DFT results

compound  symmetry  functional  remark  result
GdCu3Mn4O12  Im-3  r²SCAN+U  -  volume of the conventional unit cell 384.4 Å³; number of formula units Z 2; volume per atom 9.610 Å³
β-HgS  -  GGA-PBE  -  volume of the conventional unit cell 216.6 Å³; number of formula units Z 4; volume per atom 27.08 Å³
Nb2As3P  Cm  GGA-PBEsol  -  volume of the conventional unit cell 206.9 Å³; number of formula units Z 2
Ta-Mo-Co-Cu compound Ta3MoCo2Cu2  P4mm, no. 99  SevenNet-l3i5 (machine-learned potential)  -  volume of the conventional unit cell (8 atoms) 113.9 Å³
MgRh6Pt  C2/m  MACE-MPA-0 (machine-learned potential)  -  volume of the conventional unit cell 231.1 Å³; number of atoms in the cell 16; volume per atom 14.44 Å³
ordered Rb2S0.5Se0.5  P4/mmm, no. 123  r²SCAN  -  volume of the conventional unit cell 247.8 Å³; number of atoms in the cell 6; volume per atom 41.30 Å³
ordered Zr0.5Ti0.5Se2  P2/c, no. 13  r²SCAN+rVV10  -  volume of the conventional unit cell (12 atoms) 286.7 Å³
La-Au-In compound LaAu3In4  P4/nmm, no. 129  r²SCAN  -  volume of the conventional unit cell (16 atoms) 381.9 Å³; volume per atom 23.87 Å³
ordered Ta4Se0.5S0.5  C2/m, no. 12  r²SCAN  -  volume of the conventional unit cell (40 atoms) 725.6 Å³
Ir-Cu-Zn compound Ir3CuZn4  Pmmm, no. 47  GGA-PBEsol  doubtful: it relaxed to a cell whose proportions differ from the given one's by over 8%  volume of the conventional unit cell (Z = 1) 104.9 Å³
Ba-Ag-Au-In compound Ba3AgAu3In2  Cm, no. 8  r²SCAN  -  volume of the conventional unit cell (Z = 2) 533.2 Å³
Ta5ZrCN5  P3m1, no. 156  DFT-LDA  -  volume of the conventional unit cell 126.7 Å³; number of atoms in the cell 12
Ca2NAt  P63/mmc  r²SCAN  -  volume of the conventional unit cell 190.7 Å³; number of formula units Z 2
Ba2GeTe4  P21/m  DFT-LDA  -  volume of the conventional unit cell 491.9 Å³; number of formula units Z 2
B2 PbSe  -  GFN1-xTB (tight binding)  -  volume of the conventional unit cell 45.24 Å³; number of atoms in the cell 2
indium niobium technetium telluride In2Nb3Tc3Te6  P-6, no. 174  r²SCAN+rVV10  -  volume of the conventional unit cell (14 atoms) 355.9 Å³; volume per atom 25.42 Å³